r²SCAN predicts that BaMg3Sn2 in C2/m has an average interband ε₂ between 800 and 2500 nm of 19.
r²SCAN predicts that Ca₅Pb₃ in P6₃/mcm has an average interband ε₂ between 800 and 2500 nm of 13.